Computed values

| Formula | Symmetry | System | Method | n(589 nm) with excitonic effects | measured |
|---|---|---|---|---|---|
| Ga5AlB2N8 | P3m1 | at 6 GPa | HSE06+BSE | 2.318 | - |
| K2NiF4-type Ba2ZrO4 | - | - | HSE06+BSE | 2.167 | - |
| CaTi2O4-type MgAl2O4 | - | - | HSE06+BSE | 1.792 | MgAl2O4 (Fd-3m): refractive index 1.72 (mean index) |
| γ-Si3N4 | - | ε_[110] = +0.8%, uniaxial | HSE06+BSE | 2.268 | unstrained Si3N4 (amorphous, noncrystalline): refractive index 1.998 (at 1240 nm) |
| Cs3SO4H | No. 215 | lattice parameters set to Cs3SO4F values | HSE06+BSE | 1.823 | - |
| SnSiO4 | Cmmm | +1% biaxial strain in the (010) plane | HSE06+BSE | 1.978 | - |
| Mg2RuH6 | No. 225 | at p = 3 GPa | HSE06+BSE | 2.418 | - |
| LiBaSH | No. 129 | - | HSE06+BSE | 2.423 | - |